Computed values

Crystal; Symmetry; Case; Method; Remark; Result
BaS3; P21212; -; r2SCAN+rVV10 and r2SCAN; -; "C44 16.4 GPa; C55 17.8 GPa; C66 20.3 GPa"
RbSb2Zn2; P-3m1, No. 164; -; Ziman's formula (on r2SCAN's electron-phonon coupling, with PBEsol's spin-orbit correction); -; r2SCAN phonon-limited temperature coefficient of resistivity α at 300 K with any correction for spin-orbit coupling 0.343 % per K
AuGeLa; P63mc, No. 186; -; DFT-r2SCAN; -; "plasma frequency ω_p 1.5 eV; rms Fermi velocity √⟨v_F²⟩ 0.32 ×10⁶ m/s; N(E_F) for both spins 0.20 per eV per atom; electron-phonon coupling strength 0.25; transport EPC parameter 0.27; phonon energy at which the cumulative transport electron-phonon coupling reaches half its total 11 meV"
B6O(0001) [R-3m] deposited on SrMg2Sb2(0001) [P-3m1]; -; -; r2SCAN+rVV10 with HSE06 band edges; -; "valence band offset (B6O relative to SrMg2Sb2) -1.99 eV; conduction band offset (B6O relative to SrMg2Sb2) -0.480 eV"
Ba4Nb2O9; P63/m, No. 176; -; HSE06, of the electrons alone, at long wavelengths; -; "birefringence Δn 0.114; n 1.886"
Mg2STe; P3m1, No. 156; -3% uniaxial deformation along [0001], cell otherwise fixed; DFT-PBEsol; without LO-TO splitting; highest Γ-point phonon frequency 372 cm⁻¹
Co5Mn6Ru; Immm, No. 71; -; DFT-r2SCAN; -; "main component V_zz of the EFG tensor at Ru 1.04 ×10²¹ V/m²; asymmetry parameter of the electric field gradient at Ru 0.29; abs(C_Q) for Ru 11.6 MHz; highest Ru NQR frequency 3.42 MHz"
ScHfGe2; Amm2; (111) surface, ending in Ge over Sc; DFT-r2SCAN; -; work function Φ 4.14 eV
nitronium nitrate (dinitrogen pentoxide); -; -; r2SCAN+rVV10; -; "m*_DOS (electrons) 11 m₀; conduction band effective density of states N_c at 300 K 9.3e+20 cm^-3; energy separation between the two lowest conduction bands 0.01 eV; hole effective mass 3.9 m₀; valence-band density-of-states effective mass 5.1 m₀; N_V (300 K) 2.9e+20 cm^-3"
Sr4Ca3Au2; C2/m; -; DFT-r2SCAN; -; mean atomic volume 39.9 A^3/atom
Nb3Te4 on an AlP(001) substrate; -; -; r2SCAN with HSE06 band edges; this method failed its lab check; "Φ_Bn 0.73 eV; Φ_Bp 1.52 eV"
AgBaGaGe2; I-4m2, No. 119; -; DFT-r2SCAN; -; "bare Drude plasma energy 3.14 eV; minimum principal-axis bare plasma energy ħω_p,min 3.01 eV; lowest bulk plasmon energy 12.41 eV; solar-weighted absorptance of an optically thick sample 45 %; visible light transmission (VLT) through a 10 nm film 21 %; width of the hyperbolic region 0.00 eV"
BaLa7Mg5Nb3O24; P1, No. 1; -; DFT-r2SCAN; -; mean atomic volume 12.7 A^3/atom
Bi2Se5Sn2; P-3m1, No. 164; -; r2SCAN+rVV10; -; "m*_DOS (electrons) 0.25 m₀; conduction band effective density of states N_c at 300 K 3.1e+18 cm^-3; energy separation between the two lowest conduction bands 0.74 eV; hole effective mass 0.38 m₀; valence-band density-of-states effective mass 1.6 m₀; N_V (300 K) 5.1e+19 cm^-3"
O10Sn3Ti2; Cmm2, No. 35; -; BSE on r2SCAN; -; "X-ray linear dichroism (XLD) at the oxygen K edge 2.43 Mb; BSE depth of the lowest-energy O K-edge XAS peak below the CBM 0.7 eV"
N2S2Sr5; C2/m, No. 12; -; r2SCAN+rVV10; -; C46 5.3 GPa